First-principles data

crystal & symmetry & method & result & lab value \\
\hline
Ba2CaSi4B2O14 & I-42m & r2SCAN & shear modulus of elasticity 47.5 GPa; Young's modulus 122 GPa; Poisson's ratio ν 0.28; mass per unit volume 3.62 g/cm^3; modulus of hydrostatic compression 93.3 GPa; A^U 0.06 & - \\
F6 In1 Ni1 & P-1, triclinic & r2SCAN+U & shear modulus of elasticity 31.3 GPa; Young's modulus 73.8 GPa; Poisson's ratio ν 0.18; mass per unit volume 4.83 g/cm^3; modulus of hydrostatic compression 34.5 GPa; A^U 4.0 & - \\
Ba3 S5 Zr1 & I4/mcm, tetragonal & r2SCAN+rVV10 & shear modulus of elasticity 24.2 GPa; Young's modulus 60.8 GPa; Poisson's ratio ν 0.26; mass per unit volume 4.29 g/cm^3; modulus of hydrostatic compression 40.9 GPa; A^U 0.23 & - \\
C$_4$H$_8$N$_{10}$O$_4$ & P2$_1$/c, monoclinic & r2SCAN+rVV10 & shear modulus of elasticity 11.6 GPa; Young's modulus 29.9 GPa; Poisson's ratio ν 0.29; mass per unit volume 1.79 g/cm^3; modulus of hydrostatic compression 17.1 GPa; A^U 6.8 & - \\
Pb1 Sn1 Te2 & P4/mmm, tetragonal & r2SCAN+rVV10 & shear modulus of elasticity 29 GPa; Young's modulus 73 GPa & - \\
LaTiSbO6 & P312 & r2SCAN & shear modulus of elasticity 57 GPa; Young's modulus 150 GPa & - \\
orthorhombic dicalcium germanide & - & r2SCAN & shear modulus of elasticity 24 GPa; Young's modulus 59 GPa & - \\
face-centered cubic thorium & - & r2SCAN & shear modulus of elasticity 41.5 GPa; Young's modulus 99.8 GPa; Poisson's ratio ν 0.20; mass per unit volume 12 g/cm^3; modulus of hydrostatic compression 55.8 GPa; A^U 1.1 & shear modulus 27.6 GPa, Young's modulus 80 GPa (293 K), Poisson's ratio 0.27 (fcc (α-Th), 298 K, annealed), density 11.7 g/cm³ (fcc (α)), bulk modulus 54 GPa (isothermal, piston-cylinder compression) \\